DFT results

When RbKMgH4 (100) in I4mm, no. 107 (8.1 Å slab) is calculated with DFT (LDA) (remark: doubtful: it includes the strain energy of another functional's geometry), the surface energy is 0.46 J/m2.

When Pd13Te2 (20-3) in C2/m, no. 12 is calculated with DFT (r2SCAN), the surface energy is 1.19 J/m2.

When HfWSi (101) in Pnma, no. 62 is calculated with DFT (r2SCAN), the surface energy is 2.56 J/m2.

We ran DFT (r2SCAN) on CaMgGe (101) in Pnma, no. 62 (CaGe termination above Ca) and found that its surface energy is 0.89 J/m2.

We ran r2SCAN+rVV10 on the (110) surface of Sr2Ag2BiAs in Pmmn and found that its surface energy is 0.82 J/m2.

We ran WC on Sr2AgO2Br (11-20) in R-3m, no. 166 (6.0 Å slab) and found that its surface energy is 0.73 J/m2.

When GeSiTe3 (001) in P-1, no. 2 is calculated with DFT (r2SCAN), the surface energy is 0.03 J/m2.

We ran DFT (r2SCAN) on DyIrIn (10-10) in P-62m, no. 189 (Dy termination above Ir) and found that its surface energy is 1.39 J/m2.

We ran DFT (r2SCAN) on Dy2Al3Si2 (010) in C2/m, no. 12 (Dy2Al3Si2 termination above Dy2Al3Si2) and found that its surface energy is 1.36 J/m2.

When the (100) surface of Cs4B9S9 in P-1 (ending in Cs3S over S) is calculated with DFT (r2SCAN), the surface energy is 0.11 J/m2.

We ran DFT (r2SCAN) on Ta3VP4 (10-12) in P63/mmc, no. 194 and found that its surface energy is 2.34 J/m2.

We ran DFT-PBEsol on the (11-26) surface of MgSi10C10 in R3m (remark: may be polar) and found that its surface energy is 3.07 J/m2.

When elemental sulfur (3-1-21) in R-3, no. 148 is calculated with r2SCAN+rVV10, the surface energy is 0.18 J/m2.

We ran DFT (r2SCAN) on DySc2Ta3N6 (11-21) in P63/mcm, no. 193 and found that its surface energy is 2.47 J/m2.

We ran DFT (r2SCAN) on Mn5Fe3 (001) in Cmmm, no. 65 and found that its surface energy is 2.02 J/m2.

We ran DFT (r2SCAN) on the (11-21) surface of ScRhGe in P-62m and found that its surface energy is 1.60 J/m2.